Simulation summary

[vdW-DF3-opt2] ZnHgS2 [Pmn21]: unit-cell volume (8 atoms) = 179.8 Å³
[r2SCAN meta-GGA] In3Al2P5 [C2/m]: unit-cell volume = 377.4 Å³, number of formula units Z = 2
[r2SCAN meta-GGA] monoclinic Nd2Te4O11 [C2/c]: unit-cell volume = 1053 Å³, number of formula units Z = 4
[MACE-MPA-0 (machine-learned potential)] orthorhombic MnCoP [Pnma]: unit-cell volume (Z = 4) = 135.2 Å³, volume per atom = 11.27 Å³
[r2SCAN meta-GGA] hexagonal NiTiSi [P-62m]: unit-cell volume = 117.1 Å³, number of formula units Z = 3
[rVV10] tetragonal SnHgS2 [P4/mmm]: unit-cell volume (4 atoms) = 94.48 Å³
[PET-OMat-S (machine-learned potential)] orthorhombic Au3Cu4CoRu [Imm2]: unit-cell volume (18 atoms) = 256.2 Å³
[r²SCAN+rVV10] C16H20Fe4MoN4O20 [I-42m]: unit-cell volume = 1301 Å³, number of atoms in the cell = 130
[HSEsol] hexagonal CoBaSiO4 [P63]: unit-cell volume = 609.8 Å³, number of atoms in the cell = 42
[r2SCAN meta-GGA] monoclinic ZnLiKO2 [C2/m]: unit-cell volume = 255.0 Å³, number of formula units Z = 4
[DFT (PBEsol)] cubic GaPtNb [F-43m]: unit-cell volume (12 atoms) = 215.1 Å³, volume per atom = 17.93 Å³
[r²SCAN+rVV10] tetragonal NiTaRbAs2 [I-4m2]: unit-cell volume (10 atoms) = 228.7 Å³
[N12] monoclinic Ge2Sn2S3Se [Cm]: unit-cell volume = 372.3 Å³, number of formula units Z = 2
[MACE-MPA-0 (machine-learned potential)] monoclinic Ni3RuGe2Si2 [Pm]: unit-cell volume = 106.7 Å³, number of atoms in the cell = 8
[PET-OMat-S (machine-learned potential)] orthorhombic CuMgO2 [Cmme]: unit-cell volume (16 atoms) = 155.6 Å³, volume per atom = 9.725 Å³
[HSE06 hybrid DFT] tetragonal AuNbHf2 [P4/mmm]: unit-cell volume (4 atoms) = 78.78 Å³
[r²SCAN+rVV10] tetragonal Y3Ca2O2N2H [I4/mmm]: unit-cell volume (Z = 2) = 285.4 Å³, volume per atom = 14.27 Å³
[DFT (PBEsol)] tetragonal GaMnSi [I4/mmm]: unit-cell volume = 157.9 Å³, number of atoms in the cell = 12
[r²SCAN+rVV10] rhombohedral ZrP2S6 [R3]: unit-cell volume (hexagonal axes) = 637.5 Å³, number of atoms in the cell = 27, volume per atom = 23.61 Å³
[r²SCAN+rVV10] triclinic C4H20B4Cl2N2O6 [P-1]: unit-cell volume = 347.9 Å³, number of formula units Z = 1
[r2SCAN meta-GGA] CsHg2 [I4/mcm]: unit-cell volume = 1003 Å³, number of formula units Z = 8, volume per atom = 41.79 Å³
[PBE+U] inverse spinel TiCo2O4 [Imma]: unit-cell volume = 308.6 Å³, number of atoms in the cell = 28, volume per atom = 11.02 Å³
[r2SCAN meta-GGA] hexagonal InY4N3 [P63/mmc]: unit-cell volume = 285.9 Å³, number of atoms in the cell = 16
[PBE0] orthorhombic TaTlS3 [Pnma]: unit-cell volume = 482.8 Å³, number of atoms in the cell = 20, volume per atom = 24.14 Å³